compound; space group; theory; absolute value of the spin moment μS at the Pu site (SOC included) [μ_B]
LaPuZn2Sb2O2; P4mm; DFT (r2SCAN); 4.20